Computed values

Task: estimate the the study of adsorption in HSE06+D4 (starting from r²SCAN's structures) result for a (101)-oriented surface of orthorhombic Ba2Zn3Ge5 (space group Ibam, orthorhombic).
Answer: ΔE_ads of H (HSE06-D4) -0.24 eV

Task: estimate the the study of adsorption in HSE06+D4 (starting from r²SCAN+rVV10's structures) result for a (101)-oriented surface of tetragonal LaSnO (space group P4/nmm, tetragonal) (slab: large).
Answer: ΔE_ads of H (HSE06-D4) -0.07 eV

Q: What does the study of adsorption in HSE06+D4 (starting from r²SCAN's structures) give for a (101)-oriented surface of orthorhombic ZrMoN2 (space group Pnma, orthorhombic)?
A: The ΔE_ads of H (HSE06-D4) is -1.25 eV.

Task: estimate the the study of adsorption in HSE06+D4 (starting from r²SCAN's structures) result for a (001)-oriented surface of tetragonal Nb3S2 (space group I4/mmm, tetragonal).
Answer: ΔE_ads of H (HSE06-D4) 0.37 eV